compound & symmetry & functional & result \\
\hline
rhombohedral AgUF₆ & #148 & r2SCAN+U & magnetisation 0.083 T \\
tetragonal Ba₂La₂Sb₂O & #139 & r2SCAN+rVV10 & magnetisation 0.024 T; spin polarisation at Fermi level -7 % \\
Y6Te3Se2 & R-3m & r2SCAN+rVV10 & magnetisation 0.012 T; spin polarisation at Fermi level 21 % \\
rhombohedral Ca₂MnPuO₆ & #148 & r2SCAN+U & magnetisation 0.65 T \\
Ce2Ru2Al & Cmce & r2SCAN & magnetisation 0.049 T; spin polarisation at Fermi level 2 % \\
tetragonal Ba₄SnBi & #141 & r2SCAN & magnetisation 0.038 T; spin polarisation at Fermi level 48 % \\
La4InSbN & Cmcm & r2SCAN+rVV10 & magnetisation 0.037 T; spin polarisation at Fermi level 15 % \\
NaCu4F8 & C2/m & r2SCAN+U & magnetisation 0.19 T; spin polarisation at Fermi level -100 % \\
Ca4Mg3FeSi8O24 & P1 & r2SCAN+U & magnetisation 0.11 T \\
K3NpCl6 & P21/c & r2SCAN+rVV10 & magnetisation 0.15 T \\
cubic Ba₂AmSnO₆ & #225 & r2SCAN & magnetisation 0.38 T \\
tetragonal Rb₂KFeOF₅ & #107 & r2SCAN+U & magnetisation 0.27 T \\